Compound & Symmetry & Method & Lowest optical-branch frequency at the BZ center (negative for an imaginary mode) [cm-1] & ε$_{∞}$ (isotropic average) & Mean long-wavelength refractive index \\
\hline
Ga$_{2}$YN$_{3}$ & P3m1 & DFT (PBEsol) & 62.08 & 7.232 & 2.689 \\